Computed values

Q: What does hybrid DFT (HSE06) give for a substitutional Te impurity neighboring a substitutional Au impurity (Te_Si–Au_Si) in diamond cubic Si in Fd-3m, cubic (remark: another spin is within 0.1 eV)?
A: The net spin magnetic moment m_s at defect charge +1 is 2 μB.

Task: estimate the hybrid DFT (HSE06) result for N replacing O (N_O) in m-HfO2 (remark: the host may rearrange around N_O(+6); N_O(+6) may not be converged).
Answer: net spin magnetic moment m_s at defect charge +6 1 μB

Task: estimate the hybrid DFT (HSE06) result for F replacing N (F_N) in α-GaN.
Answer: net spin magnetic moment m_s at defect charge +2 0 μB and net spin magnetic moment m_s at defect charge 0 0 μB

Q: What does hybrid DFT (HSE06) give for the C self-interstitial neighboring the C self-interstitial (C_i–C_i) in C in Fd-3m, cubic?
A: The net spin magnetic moment m_s at defect charge +1 is 1 μB, the net spin magnetic moment m_s at defect charge 0 is 0 μB and the net spin magnetic moment m_s at defect charge -1 is 1 μB.

Task: estimate the hybrid DFT (HSE06) result for a substitutional In impurity (In_Ge) in diamond-cubic Ge.
Answer: net spin magnetic moment m_s at defect charge -1 0 μB

Task: estimate the hybrid DFT (HSE06) result for the O vacancy neighboring C replacing O (V_O–C_O) in baddeleyite (ZrO2) (remark: C_O–v_O(+6) may not be converged).
Answer: net spin magnetic moment m_s at defect charge +6 0 μB

Q: What does hybrid DFT (HSE06) give for F replacing O neighboring Al replacing Ge (F_O–Al_Ge) in tetragonal GeO2?
A: The net spin magnetic moment m_s at defect charge 0 is 0 μB.